Computed values

## W (Im-3m)
EAM (force field) results
volume of the conventional unit cell: 31.70 Å³
number of atoms in the cell: 2
volume per atom: 15.85 Å³